Computed values

With r²SCAN, we obtain for PdMnAs6 (space group C2/m, monoclinic) a Mn 3d PDOS per atom integrated over occupied states of 5.7, an EF-referenced center of mass of the occupied Mn 3d partial DOS of -3.10 eV, a Pd 4d PDOS per atom integrated over occupied states of 9.0, an EF-referenced center of mass of the occupied Pd 4d partial DOS of -4.35 eV, an As 4s PDOS per atom integrated over occupied states of 1.7 and an EF-referenced center of mass of the occupied As 4s partial DOS of -11.39 eV.
With r²SCAN, we obtain for Ir4VMg3 (space group P4/mmm, tetragonal) a V 3d PDOS per atom integrated over occupied states of 3.8, an EF-referenced center of mass of the occupied V 3d partial DOS of -2.85 eV, an Ir 5d PDOS per atom integrated over occupied states of 8.3 and an EF-referenced center of mass of the occupied Ir 5d partial DOS of -2.73 eV.
Calculations on Cs3BaAs2O8 (space group C2/m, monoclinic) with r²SCAN yield a Cs 5p PDOS per atom integrated over occupied states of 5.9, a band center ε_5p − E_VBM of occupied Cs states of -6.16 eV, a Ba 5p PDOS per atom integrated over occupied states of 5.9, a band center ε_5p − E_VBM of occupied Ba states of -10.24 eV, an As 4s PDOS per atom integrated over occupied states of 0.5 and a band center ε_4s − E_VBM of occupied As states of -7.23 eV.
Calculations on NiTiScSi2 (space group C2/m, monoclinic) with r²SCAN yield a Si 3p PDOS per atom integrated over occupied states of 3.2 and an EF-referenced center of mass of the occupied Si 3p partial DOS of -3.41 eV.